DFT results

GGA-PBEsol run on Cs₂Mg₃S₈Zr₂ [P1̄] finished: conventional cell volume (15 atoms) = 404.8 Å³
r²SCAN run on Pb₂Se₂TeZn [P3̄m1] finished: conventional cell volume (Z = 1) = 163.3 Å³